DFT results

r2SCAN run on SnGe3 [P-4m2, no. 115] finished: zero-point lattice expansion ΔV/V = 0.36 % of volume, volume V at room temperature = 25.97 A^3/atom, crystal density (300 K) = 5.38 g/cm3, static bulk modulus B0 = 61 GPa, incompressibility at 0 K = 60 GPa, incompressibility at room temperature = 59 GPa